DFT results

[r²SCAN] tetragonal Fe₃Pt₅Si (space group P4/mmm): unit-cell volume (18 atoms) = 260.6 Å³, volume per atom = 14.48 Å³